Computed values

trigonal Cu2Sn3 [P-3m1] by DFT-PBEsol → cell volume 103.0 Å³, number of atoms in the cell 5
tetragonal Cr3PSi [P-421m] by DFT-PBEsol → conventional cell volume (Z = 2) 131.2 Å³
LiInSe2 [Pna21] by PET-OMAD-S+D3(BJ) (machine-learned potential) → cell volume V (16 atoms) 394.8 Å³
orthorhombic NPtV3 [Pmmm] by DFT (r2SCAN) → conventional cell volume (5 atoms) 60.40 Å³, volume per atom 12.08 Å³
triclinic C10H14Cl2CoN2O2 [P-1] by r2SCAN+rVV10 → unit cell volume 297.3 Å³, number of atoms in the cell 31, volume per atom 9.590 Å³
cubic FeGeIr2 [Fm-3m] by SevenNet-0 (machine-learned potential) → volume of the unit cell 225.5 Å³, number of formula units Z 4
tetragonal ordered Mg0.25Cd0.5Zn0.25Te [I-4] by r2SCAN+rVV10 → conventional cell volume 524.0 Å³, number of atoms in the cell 16
orthorhombic AuCaSr2 [Amm2] by DFT (r2SCAN) → conventional cell volume 320.6 Å³, number of atoms in the cell 8, volume per atom 40.07 Å³
La2Pt [Pnma] by DFT (r2SCAN) → volume of the unit cell 346.7 Å³, number of atoms in the cell 12
cubic GeNbTc2 [Fm-3m] by DFT (r2SCAN) → volume of the conventional unit cell (Z = 4) 239.2 Å³, volume per atom 14.95 Å³
orthorhombic Cl4Cs2Hg [C2221] by r2SCAN+rVV10 → unit cell volume (28 atoms) 988.1 Å³, volume per atom 35.29 Å³
SnGeSe2 [Pmc21] by r2SCAN+rVV10 → unit cell volume 202.5 Å³, number of formula units Z 2, volume per atom 25.31 Å³
monoclinic Bi3SbTe6 [Cm] by PET-MAD-S 1.6+D3(BJ) (machine-learned potential) → volume of the conventional unit cell (Z = 2) 689.9 Å³, volume per atom 34.49 Å³
orthorhombic OS2Sb2 [Cmc21] by BEEF-vdW → unit cell volume (Z = 4) 450.0 Å³
rhombohedral As2BaLi4 [R-3m] by PET-OMat-S (machine-learned potential) → unit-cell volume (hexagonal axes) 439.2 Å³, number of formula units Z 3, volume per atom 20.92 Å³
orthorhombic As2GaIn [Amm2] by r2SCAN+rVV10 → unit cell volume 806.0 Å³, number of formula units Z 8, volume per atom 25.19 Å³